Calculated properties

We ran r²SCAN+rVV10 on orthorhombic BaY<sub>2</sub>PdSe<sub>4</sub> (Cmcm) and found that its electron DOS mass m<sub>de</sub> is 1.4 m₀, its conduction-band effective DOS at room temperature is 4.1e+19 cm⁻³, its energy separation between the two lowest conduction bands is 0.00 eV, its hole mass is 1.0 m₀, its hole DOS mass m<sub>dh</sub> is 1.2 m₀ and its VB effective density of states at room temperature is 3.4e+19 cm⁻³.
We ran r²SCAN+U on monoclinic ZrMoO<sub>4</sub> (C2/m) and found that its electron DOS mass m<sub>de</sub> is 5.2 m₀, its conduction-band effective DOS at room temperature is 3e+20 cm⁻³, its separation between the lowest conduction band and the next one of the same spin is 0.95 eV, its hole mass is 2.7 m₀, its hole DOS mass m<sub>dh</sub> is 5.2 m₀ and its VB effective density of states at room temperature is 3e+20 cm⁻³.
When orthorhombic bismuth metasilicate (Cmc2<sub>1</sub>) is calculated with DFT-r2SCAN, the electron DOS mass m<sub>de</sub> is 0.68 m₀, the conduction-band effective DOS at room temperature is 1.4e+19 cm⁻³, the energy separation between the two lowest conduction bands is 0.92 eV, the hole mass is 1.6 m₀, the hole DOS mass m<sub>dh</sub> is 2.1 m₀ and the VB effective density of states at room temperature is 7.7e+19 cm⁻³.
When monoclinic Tl<sub>2</sub>LaP<sub>2</sub>S<sub>7</sub> (C2/m) is calculated with r²SCAN+rVV10, the electron DOS mass m<sub>de</sub> is 2.0 m₀, the conduction-band effective DOS at room temperature is 6.9e+19 cm⁻³, the energy separation between the two lowest conduction bands is 0.11 eV, the hole mass is 1.2 m₀, the hole DOS mass m<sub>dh</sub> is 2.8 m₀ and the VB effective density of states at room temperature is 1.2e+20 cm⁻³.
When monoclinic KUOS<sub>2</sub> (P2<sub>1</sub>/m) is calculated with r²SCAN+rVV10, the electron DOS mass m<sub>de</sub> is 12 m₀, the conduction-band effective DOS at room temperature is 1.1e+21 cm⁻³, the separation between the lowest conduction band and the next one of the same spin is 0.04 eV, the hole DOS mass m<sub>dh</sub> is 30 m₀, the VB effective density of states at room temperature is 4.1e+21 cm⁻³ and the ΔE to next VB (same spin) is 0.04 eV.
When rhombohedral CsRb<sub>2</sub>SbCl<sub>6</sub> (R3) is calculated with r²SCAN+rVV10, the electron DOS mass m<sub>de</sub> is 6.9 m₀, the conduction-band effective DOS at room temperature is 4.6e+20 cm⁻³, the energy separation between the two lowest conduction bands is 0.01 eV, the hole mass is 6.6 m₀, the hole DOS mass m<sub>dh</sub> is 8.7 m₀ and the VB effective density of states at room temperature is 6.5e+20 cm⁻³.
We ran r²SCAN+U on monoclinic Ca<sub>2</sub>NiWO<sub>6</sub> (P2<sub>1</sub>/c) and found that its electron DOS mass m<sub>de</sub> is 2.9 m₀, its conduction-band effective DOS at room temperature is 1.3e+20 cm⁻³, its separation between the lowest conduction band and the next one of the same spin is 0.03 eV, its hole mass is 5.0 m₀, its hole DOS mass m<sub>dh</sub> is 8.8 m₀ and its VB effective density of states at room temperature is 6.6e+20 cm⁻³.
We ran DFT-r2SCAN on orthorhombic K<sub>4</sub>Mg<sub>2</sub>PbSn (Amm2) and found that its electron DOS mass m<sub>de</sub> is 0.21 m₀, its conduction-band effective DOS at room temperature is 2.4e+18 cm⁻³, its energy separation between the two lowest conduction bands is 0.07 eV, its hole mass is 0.94 m₀, its hole DOS mass m<sub>dh</sub> is 1.2 m₀ and its VB effective density of states at room temperature is 3.1e+19 cm⁻³.
We ran DFT-r2SCAN on monoclinic SrZnPuO<sub>5</sub> (C2/c) and found that its electron DOS mass m<sub>de</sub> is 6.1 m₀, its conduction-band effective DOS at room temperature is 3.8e+20 cm⁻³, its separation between the lowest conduction band and the next one of the same spin is 0.04 eV, its hole mass is 25 m₀, its hole DOS mass m<sub>dh</sub> is 13 m₀ and its VB effective density of states at room temperature is 1.1e+21 cm⁻³.
When rhombohedral nickel phosphorus trisulfide (R-3) is calculated with r²SCAN+rVV10, the electron DOS mass m<sub>de</sub> is 6.1 m₀, the conduction-band effective DOS at room temperature is 3.8e+20 cm⁻³, the separation between the lowest conduction band and the next one of the same spin is 0.03 eV, the hole mass is 2.1 m₀, the hole DOS mass m<sub>dh</sub> is 3.2 m₀ and the VB effective density of states at room temperature is 1.4e+20 cm⁻³.
When monoclinic TlCuScF<sub>6</sub> (C2) is calculated with DFT-r2SCAN, the electron DOS mass m<sub>de</sub> is 18 m₀, the conduction-band effective DOS at room temperature is 1.9e+21 cm⁻³, the separation between the lowest conduction band and the next one of the same spin is 3.32 eV, the separation between the spin-up and spin-down conduction band minima is 3.34 eV, the hole DOS mass m<sub>dh</sub> is 17 m₀ and the VB effective density of states at room temperature is 1.8e+21 cm⁻³.
When trigonal CsTmCdBr<sub>6</sub> (P312) is calculated with r²SCAN+rVV10, the electron DOS mass m<sub>de</sub> is 0.68 m₀, the conduction-band effective DOS at room temperature is 1.4e+19 cm⁻³, the energy separation between the two lowest conduction bands is 1.15 eV, the hole mass is 6.0 m₀, the hole DOS mass m<sub>dh</sub> is 11 m₀ and the VB effective density of states at room temperature is 9e+20 cm⁻³.
We ran r²SCAN+rVV10 on triclinic C<sub>16</sub>H<sub>13</sub>BrN<sub>4</sub>O<sub>4</sub>S (P-1) and found that its electron DOS mass m<sub>de</sub> is 11 m₀, its conduction-band effective DOS at room temperature is 8.9e+20 cm⁻³, its energy separation between the two lowest conduction bands is 0.03 eV, its hole mass is 7.6 m₀, its hole DOS mass m<sub>dh</sub> is 6.7 m₀ and its VB effective density of states at room temperature is 4.3e+20 cm⁻³.
When monoclinic Ba<sub>2</sub>SrCaS<sub>4</sub> (P2/m) is calculated with r²SCAN+rVV10, the electron DOS mass m<sub>de</sub> is 0.64 m₀, the conduction-band effective DOS at room temperature is 1.3e+19 cm⁻³, the energy separation between the two lowest conduction bands is 0.06 eV, the hole mass is 0.99 m₀, the hole DOS mass m<sub>dh</sub> is 1.3 m₀ and the VB effective density of states at room temperature is 3.7e+19 cm⁻³.
When cubic CuAl<sub>5</sub>Te<sub>8</sub> (F-43m) is calculated with r²SCAN+rVV10, the electron DOS mass m<sub>de</sub> is 0.58 m₀, the conduction-band effective DOS at room temperature is 1.1e+19 cm⁻³, the energy separation between the two lowest conduction bands is 0.05 eV, the hole mass is 0.52 m₀, the hole DOS mass m<sub>dh</sub> is 3.5 m₀ and the VB effective density of states at room temperature is 1.6e+20 cm⁻³.
We ran DFT-r2SCAN on orthorhombic yttrium fluorosulfide (Pnma) and found that its electron DOS mass m<sub>de</sub> is 6.6 m₀, its conduction-band effective DOS at room temperature is 4.3e+20 cm⁻³, its energy separation between the two lowest conduction bands is 0.00 eV, its hole mass is 1.0 m₀, its hole DOS mass m<sub>dh</sub> is 2.6 m₀ and its VB effective density of states at room temperature is 1e+20 cm⁻³.
When orthorhombic Sr<sub>2</sub>VN<sub>3</sub> (Cmcm) is calculated with DFT-r2SCAN, the electron DOS mass m<sub>de</sub> is 1.0 m₀, the conduction-band effective DOS at room temperature is 2.6e+19 cm⁻³, the energy separation between the two lowest conduction bands is 0.85 eV, the hole mass is 2.3 m₀, the hole DOS mass m<sub>dh</sub> is 8.1 m₀ and the VB effective density of states at room temperature is 5.7e+20 cm⁻³.
We ran r²SCAN+rVV10 on monoclinic KSnVTe<sub>4</sub> (Pm) and found that its electron DOS mass m<sub>de</sub> is 2.8 m₀, its conduction-band effective DOS at room temperature is 1.2e+20 cm⁻³, its separation between the lowest conduction band and the next one of the same spin is 0.22 eV, its hole mass is 1.0 m₀, its hole DOS mass m<sub>dh</sub> is 3.5 m₀ and its VB effective density of states at room temperature is 1.6e+20 cm⁻³.
When monoclinic C<sub>24</sub>H<sub>22</sub>Mn<sub>3</sub>N<sub>28</sub> (C2) is calculated with r²SCAN+rVV10, the electron DOS mass m<sub>de</sub> is 6.2 m₀, the conduction-band effective DOS at room temperature is 3.8e+20 cm⁻³, the separation between the lowest conduction band and the next one of the same spin is 0.14 eV, the separation between the spin-up and spin-down conduction band minima is 0.04 eV, the hole mass is 32 m₀ and the hole DOS mass m<sub>dh</sub> is 6.9 m₀.
We ran r²SCAN+rVV10 on monoclinic Tl<sub>2</sub>PrYSe<sub>4</sub> (P2/m) and found that its electron DOS mass m<sub>de</sub> is 1.2 m₀, its conduction-band effective DOS at room temperature is 3.2e+19 cm⁻³, its energy separation between the two lowest conduction bands is 0.12 eV, its hole mass is 0.28 m₀, its hole DOS mass m<sub>dh</sub> is 0.29 m₀ and its VB effective density of states at room temperature is 4e+18 cm⁻³.
When Tl3MgIn3Br8 (R-3m) is calculated with r²SCAN+rVV10, the electron DOS mass m<sub>de</sub> is 0.29 m₀, the conduction-band effective DOS at room temperature is 3.9e+18 cm⁻³, the energy separation between the two lowest conduction bands is 0.38 eV, the hole mass is 0.69 m₀, the hole DOS mass m<sub>dh</sub> is 1.3 m₀ and the VB effective density of states at room temperature is 3.9e+19 cm⁻³.
When cubic CsNa<sub>3</sub>Pa<sub>4</sub>O<sub>12</sub> (Im-3) is calculated with DFT-r2SCAN, the electron DOS mass m<sub>de</sub> is 4.8 m₀, the conduction-band effective DOS at room temperature is 2.6e+20 cm⁻³, the energy separation between the two lowest conduction bands is 0.09 eV, the hole mass is 1.6 m₀, the hole DOS mass m<sub>dh</sub> is 3.7 m₀ and the VB effective density of states at room temperature is 1.8e+20 cm⁻³.
We ran DFT-r2SCAN on Bi2WO6 (Aea2) and found that its electron DOS mass m<sub>de</sub> is 3.2 m₀, its conduction-band effective DOS at room temperature is 1.5e+20 cm⁻³, its energy separation between the two lowest conduction bands is 0.86 eV, its hole mass is 3.7 m₀, its hole DOS mass m<sub>dh</sub> is 4.5 m₀ and its VB effective density of states at room temperature is 2.4e+20 cm⁻³.
When Na6GaF12 (R-3) is calculated with DFT-r2SCAN, the electron DOS mass m<sub>de</sub> is 2.2 m₀, the conduction-band effective DOS at room temperature is 8.1e+19 cm⁻³, the separation between the lowest conduction band and the next one of the same spin is 0.34 eV, the hole mass is 27 m₀, the hole DOS mass m<sub>dh</sub> is 23 m₀ and the VB effective density of states at room temperature is 2.7e+21 cm⁻³.
We ran DFT-r2SCAN on monoclinic Tl<sub>2</sub>Cu<sub>2</sub>PuS<sub>4</sub> (C2/m) and found that its electron DOS mass m<sub>de</sub> is 8.3 m₀, its conduction-band effective DOS at room temperature is 6e+20 cm⁻³, its separation between the lowest conduction band and the next one of the same spin is 0.05 eV, its hole mass is 2.0 m₀, its hole DOS mass m<sub>dh</sub> is 4.4 m₀ and its VB effective density of states at room temperature is 2.4e+20 cm⁻³.
We ran DFT-r2SCAN on Cs2Pd(SeO3)2 (C2/m) and found that its electron DOS mass m<sub>de</sub> is 3.4 m₀, its conduction-band effective DOS at room temperature is 1.6e+20 cm⁻³, its energy separation between the two lowest conduction bands is 1.75 eV, its hole mass is 14 m₀, its hole DOS mass m<sub>dh</sub> is 17 m₀ and its VB effective density of states at room temperature is 1.8e+21 cm⁻³.
We ran DFT-r2SCAN on BaAl4O7 (Pnma) and found that its electron DOS mass m<sub>de</sub> is 0.43 m₀, its conduction-band effective DOS at room temperature is 7.1e+18 cm⁻³, its energy separation between the two lowest conduction bands is 1.02 eV, its hole mass is 1.9 m₀, its hole DOS mass m<sub>dh</sub> is 8.1 m₀ and its VB effective density of states at room temperature is 5.7e+20 cm⁻³.
When La2HfN2S2 (I4/mmm) is calculated with DFT-r2SCAN, the electron DOS mass m<sub>de</sub> is 0.55 m₀, the conduction-band effective DOS at room temperature is 1e+19 cm⁻³, the energy separation between the two lowest conduction bands is 0.00 eV, the hole mass is 0.47 m₀, the hole DOS mass m<sub>dh</sub> is 1.1 m₀ and the VB effective density of states at room temperature is 2.8e+19 cm⁻³.
We ran DFT-r2SCAN on trigonal CaTi(PO<sub>4</sub>)<sub>2</sub> (P-3m1) and found that its electron DOS mass m<sub>de</sub> is 1.5 m₀, its conduction-band effective DOS at room temperature is 4.5e+19 cm⁻³, its energy separation between the two lowest conduction bands is 0.30 eV, its hole mass is 6.9 m₀, its hole DOS mass m<sub>dh</sub> is 7.4 m₀ and its VB effective density of states at room temperature is 5e+20 cm⁻³.
We ran DFT-r2SCAN on orthorhombic NdGdS<sub>3</sub> (Cmcm) and found that its electron DOS mass m<sub>de</sub> is 0.34 m₀, its conduction-band effective DOS at room temperature is 5e+18 cm⁻³, its separation between the lowest conduction band and the next one of the same spin is 0.76 eV, its separation between the spin-up and spin-down conduction band minima is 0.28 eV, its hole mass is 0.71 m₀ and its hole DOS mass m<sub>dh</sub> is 0.53 m₀.
We ran DFT-r2SCAN on orthorhombic RbMgAlF<sub>6</sub> (Imma) and found that its electron DOS mass m<sub>de</sub> is 0.54 m₀, its conduction-band effective DOS at room temperature is 9.9e+18 cm⁻³, its energy separation between the two lowest conduction bands is 2.67 eV, its hole mass is 8.7 m₀, its hole DOS mass m<sub>dh</sub> is 13 m₀ and its VB effective density of states at room temperature is 1.2e+21 cm⁻³.
When C7H8N2OS (P21/c) is calculated with r²SCAN+rVV10, the electron DOS mass m<sub>de</sub> is 7.6 m₀, the conduction-band effective DOS at room temperature is 5.3e+20 cm⁻³, the energy separation between the two lowest conduction bands is 0.00 eV, the hole mass is 20 m₀, the hole DOS mass m<sub>dh</sub> is 13 m₀ and the VB effective density of states at room temperature is 1.1e+21 cm⁻³.